DFT results

Within HSE06+BSE, rock salt aluminium nitride ((001) plane strained biaxially by -1.2%) is found to have a refractive index at 589 nm with excitons of 2.357. When unstrained AlN (wurtzite, P63mc) is measured, the refractive index is 2.25 (at 400 nm). Within HSE06+BSE, YHBrI [P63mc] (-2% uniaxial strain along [0001]) is found to have a refractive index at 589 nm with excitons of 2.480. Within HSE06+BSE, LaAuO₂ [Pnnm, orthorhombic] is found to have a refractive index at 589 nm with excitons of 2.529. B3 magnesium telluride ((001) biaxial strain, ε_∥ = +2.4%, ε_⊥ = 0) was studied in HSE06+BSE, where its refractive index at 589 nm with excitons equals 2.833.